Compound; Space group; Theory; Remark; Total spin moment per formula unit [μB]
MgSbTl; P4/nmm, tetragonal; r2SCAN+rVV10; -; 0.00
FeCo2Si2; Pmma; r2SCAN; other calculations of this phase find no net moment; 2.83
CuKNaO7P2; P2_1/c, monoclinic; r2SCAN+U; -; 0.00
CoMo4Ta5; P4/mmm, tetragonal; r2SCAN; -; 1.22
In5Rh2Ti4; P2/m, monoclinic; r2SCAN; -; 0.00
GaO4Sb; P2_12_12, orthorhombic; r2SCAN; -; 0.00
BaMg2O8P2; P-3, trigonal; r2SCAN0; -; 0.00
Au2Mn; I4/mmm, tetragonal; WC; -; 4.04